DFT results

Cs2KGdI6 (Fm-3m) | r2SCAN+rVV10 shifted to the HSE06 gap | absorption threshold for vertical transitions at α = 10 μm⁻¹ 5.15 eV | absorption coefficient at 589 nm from direct transitions 0.00 per μm | limiting efficiency of a 0.5-micrometre-thick solar cell based on the direct absorption spectrum 0.0 %
C26H28O4 (P-1) | r2SCAN+rVV10 shifted to the HSE06 gap | absorption threshold for vertical transitions at α = 10 μm⁻¹ 3.59 eV | absorption coefficient at 589 nm from direct transitions 0.00 per μm | limiting efficiency of a 0.5-micrometre-thick solar cell based on the direct absorption spectrum 1.4 %
VSbS4 (C2/m) | r2SCAN+rVV10 shifted to the HSE06 gap | absorption threshold for vertical transitions at α = 10 μm⁻¹ 1.52 eV
Cu(O2)F3 (P2/m) | r2SCAN+rVV10 shifted to the HSE06 gap | absorption threshold for vertical transitions at α = 10 μm⁻¹ 0.90 eV | limiting efficiency of a 0.5-micrometre-thick solar cell based on the direct absorption spectrum 18.2 %